First-principles data

When SrMgIn2 (Fm-3m) is calculated with LDA, the volume of the unit cell is 408.7 Å³ and the number of atoms in the cell is 16.

We ran HISS on Cd4Zn3S5Te2 (R3m) and found that its volume of the unit cell (hexagonal axes) is 1054 Å³, its number of formula units Z is 3 and its volume per atom is 25.10 Å³.

We ran PET-OMAD-S (machine-learned potential) on ScNi5 (F-43m) and found that its volume of the unit cell is 285.5 Å³, its number of atoms in the cell is 24 and its volume per atom is 11.90 Å³.

When ZrFePdSi2 (I-4m2) is calculated with PBE, the volume of the unit cell is 148.6 Å³, the number of formula units Z is 2 and the volume per atom is 14.86 Å³.

When beta-Ga2O3 (C2/m) is calculated with PBE, the volume of the unit cell is 219.8 Å³ and the number of formula units Z is 4.

We ran r2SCAN+D4 on alpha-cadmium phosphide and found that its volume of the unit cell (Z = 8) is 940.4 Å³.

When LiOsAl2 (P4/mmm) is calculated with r2SCAN, the volume of the unit cell is 56.00 Å³ and the number of atoms in the cell is 4.

When K4CdAs2 (R-3m) is calculated with HSE06+D3, the volume of the unit cell (hexagonal axes, Z = 3) is 755.8 Å³ and the volume per atom is 35.99 Å³.

When Ta2Co5NiAl4 (I4/mmm) is calculated with MACE-MPA-0 (machine-learned potential), the volume of the unit cell (24 atoms) is 301.9 Å³ and the volume per atom is 12.58 Å³.

When CdSiAsI (P3m1) is calculated with rev-vdW-DF2, the volume of the unit cell (Z = 2) is 251.2 Å³ and the volume per atom is 31.39 Å³.

We ran r2SCAN on TiFe (Pm-3m) and found that its volume of the unit cell (2 atoms) is 25.36 Å³.

We ran r2SCAN on Zr5Sb3N (P63/mcm) and found that its volume of the unit cell (18 atoms) is 354.6 Å³.